Computed values

Task: estimate the PET-OMAD-S+D3(BJ) (machine-learned potential) result for CoAsO4 (C2/m).
Answer: cell volume (Z = 2) 125.1 Å³

Q: What does DFT-PBEsol give for Cu$_2$GaAlO$_4$ (No. 12)?
A: The cell volume V is 169.7 Å³ and the number of formula units Z is 2.

Task: estimate the vdW-DF2 result for OsO2 (P42/mnm).
Answer: volume of the unit cell 69.48 Å³ and number of atoms in the cell 6

Task: estimate the vdW-DF3-opt2 result for CsYZnSe$_3$ (No. 63).
Answer: unit cell volume 704.5 Å³ and number of atoms in the cell 24

Task: estimate the DFT (LDA) result for ScTiIr (No. 189).
Answer: unit cell volume 153.9 Å³ and number of formula units Z 3

Q: What does DFT-PBEsol give for Ti4S3O3 (C2)?
A: The cell volume V (20 atoms) is 278.4 Å³.

Task: estimate the DFT-r2SCAN result for Cr$_2$Ni$_6$Ru (No. 12).
Answer: volume of the unit cell (18 atoms) 204.7 Å³

Task: estimate the PET-OMAD-S+D3(BJ) (machine-learned potential) result for BiBr3 (P-31m).
Answer: unit-cell volume 256.0 Å³, number of atoms in the cell 8 and volume per atom 32.00 Å³

Task: estimate the MACE-MPA-0 (machine-learned potential) result for Ge$_3$Sn (No. 187).
Answer: unit-cell volume 209.3 Å³ and number of formula units Z 2

Q: What does DFT-PBEsol give for Al$_8$NP$_7$ (No. 115)?
A: The unit cell volume (Z = 1) is 301.3 Å³.

Task: estimate the DFT-r2SCAN result for Cu$_2$CdSnS$_2$Te$_2$ (No. 42).
Answer: unit cell volume (32 atoms) 814.9 Å³

Task: estimate the DFT-r2SCAN result for Ca$_3$La$_2$ (No. 166).
Answer: cell volume (hexagonal axes) 613.8 Å³ and number of formula units Z 3

Task: estimate the DFT-HSE06 result for Hf$_2$V$_3$Pt (No. 166).
Answer: unit cell volume (hexagonal axes) 291.0 Å³ and number of formula units Z 3

Q: What does r²SCAN+rVV10 give for KNbV2O8 (R-3m)?
A: The cell volume V (hexagonal axes) is 597.2 Å³ and the number of atoms in the cell is 36.

Q: What does DFT-r2SCAN give for Sr$_3$CaO$_4$ (No. 221)?
A: The cell volume V (8 atoms) is 131.2 Å³.

Task: estimate the r²SCAN+D3(BJ) result for CaZn$_2$TeO$_6$ (No. 146).
Answer: unit cell volume (hexagonal axes) 350.3 Å³ and number of formula units Z 3

Task: estimate the PET-OMat-S (machine-learned potential) result for LaAgW$_2$O$_8$ (No. 82).
Answer: unit cell volume (Z = 2) 351.1 Å³

Q: What does AM05 give for SbPbS$_2$ (No. 194)?
A: The unit cell volume (8 atoms) is 220.6 Å³.

Q: What does r²SCAN+rVV10 give for TlAcTe$_2$ (No. 166)?
A: The cell volume V (hexagonal axes, 12 atoms) is 476.5 Å³ and the volume per atom is 39.71 Å³.

Task: estimate the DFT-PBEsol result for ScCo$_6$InN$_2$ (No. 123).
Answer: unit cell volume 108.6 Å³ and number of atoms in the cell 10

Task: estimate the EAM (force field) result for FePtNi (No. 156).
Answer: volume of the unit cell (3 atoms) 36.40 Å³

Task: estimate the SevenNet-l3i5 (machine-learned potential) result for TaMoC$_2$ (No. 25).
Answer: volume of the conventional unit cell (Z = 1) 43.71 Å³ and volume per atom 10.93 Å³

Task: estimate the r²SCAN+U result for Co(ClO$_2$)(ClO$_4$)Cl (No. 11).
Answer: unit cell volume (20 atoms) 346.2 Å³

Q: What does BEEF-vdW give for Al$_2$NAs (No. 51)?
A: The volume of the unit cell is 126.8 Å³ and the number of formula units Z is 2.

Task: estimate the DFT-r2SCAN result for Mg$_2$PtGa$_3$ (No. 63).
Answer: volume of the conventional unit cell (24 atoms) 403.9 Å³

Q: What does PET-OMAD-S (machine-learned potential) give for CaLa (No. 123)?
A: The cell volume V is 75.19 Å³ and the number of atoms in the cell is 2.

Task: estimate the DFT-PBEsol result for Mg3Zn2 (Immm) (remark: doubtful: it relaxed to a cell whose proportions differ from the given one's by over 8%).
Answer: unit cell volume 189.5 Å³ and number of formula units Z 2

Task: estimate the PET-OMat-S (machine-learned potential) result for CaMg5Al2 (C2/m).
Answer: conventional cell volume 368.7 Å³ and number of formula units Z 2

Q: What does SevenNet-l3i5 (machine-learned potential) give for LaScAl2O6 (R32)?
A: The unit-cell volume (hexagonal axes) is 314.8 Å³ and the number of formula units Z is 3.

Task: estimate the PET-OMAD-S (machine-learned potential) result for CsTlP$_2$S$_6$ (No. 44).
Answer: cell volume V (Z = 2) 537.6 Å³

Q: What does DFT (LDA) give for Ru$_3$Ga (No. 194)?
A: The volume of the unit cell (Z = 2) is 106.4 Å³.

Q: What does DFT-PBE give for LaTiO3 (I4/mcm)?
A: The unit cell volume (Z = 4) is 246.8 Å³ and the volume per atom is 12.34 Å³.